[LDA] monoclinic Zn₂Si₂Se₃Te₃ (Cm, monoclinic): unit cell volume = 475.0 Å³, number of formula units Z = 2, volume per atom = 23.75 Å³
[HSE06] orthorhombic PZT 20/80 (Cmm2, orthorhombic): cell volume = 685.5 Å³, number of atoms in the cell = 50
[r2SCAN+D3(BJ)] TaMo2S6 (Cm): cell volume = 327.7 Å³, number of atoms in the cell = 18, volume per atom = 18.21 Å³
[r2SCAN+rVV10] Fr4ReN3 (C2/c): conventional cell volume = 976.3 Å³, number of formula units Z = 4, volume per atom = 30.51 Å³
[PET-OMat-S+D3(BJ) (machine-learned potential)] triclinic Hf₃Se₂S₃Te (P1, triclinic): volume of the conventional unit cell = 216.3 Å³, number of atoms in the cell = 9, volume per atom = 24.03 Å³
[PET-OMat-S (machine-learned potential)] monoclinic MgGa₂Se₃Te (C2, monoclinic): unit cell volume (Z = 4) = 787.4 Å³
[MACE-MPA-0 (machine-learned potential)] trigonal silver thioaluminate (P3m1, trigonal): unit cell volume = 75.35 Å³, number of atoms in the cell = 4
[r2SCAN+rVV10] tetragonal AgInGeSe₄ (I-4, tetragonal): cell volume V = 364.1 Å³, number of formula units Z = 2
[r2SCAN] tetragonal Zn₃CrN₄ (zinc chromium nitride) (I-42m, tetragonal): conventional cell volume (16 atoms) = 179.8 Å³, volume per atom = 11.24 Å³
[MACE-MPA-0 (machine-learned potential)] NaCdPO4 (I-4): unit cell volume = 225.1 Å³, number of atoms in the cell = 14
[PBEsol] hexagonal KVSe₂ (potassium vanadium selenide) (P6₃/mmc, hexagonal): unit cell volume = 165.9 Å³, number of atoms in the cell = 8
[HISS] rhombohedral Fe₂NiB₃ (iron nickel boride) (R32, rhombohedral) (remark: doubtful: a missing or small moment may come from starting with too little spin, or none): unit cell volume (hexagonal axes) = 142.7 Å³, number of formula units Z = 3
[r2SCAN+rVV10] trigonal TlInPaBr₆ (thallium indium protactinium bromide) (P-31c, trigonal): unit-cell volume (18 atoms) = 695.5 Å³
[r2SCAN] tetragonal TiCl₃F (I4₁/a, tetragonal): volume of the conventional unit cell = 1998 Å³, number of formula units Z = 16
[r2SCAN] hexagonal TiNb₂AlC₂ (titanium niobium aluminum carbide) (P6₃/mmc, hexagonal): cell volume V = 156.9 Å³, number of formula units Z = 2, volume per atom = 13.07 Å³
[PBEsol] cubic CsRb₂As (cesium rubidium arsenide) (Fm-3m, cubic): cell volume V = 605.7 Å³, number of formula units Z = 4